With r2SCAN+rVV10, we obtain for an orthorhombic ScSi(111)/fcc Cu(110) junction, fit 3 a work of separation per unit area of 2.65 J/m², a shortest distance across the interface of 2.26 Å and a contact potential of -0.386 eV. Calculations on Pnma YF3(010) on F-43m InAs(110) with r2SCAN+rVV10 yield a work of separation per unit area of 0.37 J/m², a shortest distance across the interface of 2.52 Å and an interface dipole barrier of -0.07 eV.